{"compound": "yttrium tritelluride", "space_group": "No. 63", "method": "revTPSS", "conventional cell volume [Å³]": 475.7, "number of formula units Z": 4, "volume per atom [Å³]": 29.73}